Simulation summary

compound & space group & theory & electrons per atom (filled shells, Zr 4d) & electrons per atom (filled shells, Cl 3p) & band centre from the valence band top (filled shells, Cl 3p) [eV] \\
\hline
ZrSrLi2Cl8 & P-1 & r2SCAN+rVV10 & 2.4 & 5.6 & -1.46 \\